According to r2SCAN+U, Reuss's bound at 300 K, rhombohedral F6 Ni1 V1 in R$\bar{3}$ has a Reuss bulk modulus at 300 K by r2SCAN+U of 22.6 GPa.